First-principles data

orthorhombic Fe2VC (space group Pna2_1), -1.5% uniaxial strain along [100]
functional: PBEsol+DMFT
coefficient of the T-linear term in the electronic heat capacity: 15.668 mJ/(mol K²)

IrNi5 (space group Cmmm), on the lattice of CoNi5
functional: PBEsol+DMFT
coefficient of the T-linear term in the electronic heat capacity: 33.552 mJ/(mol K²)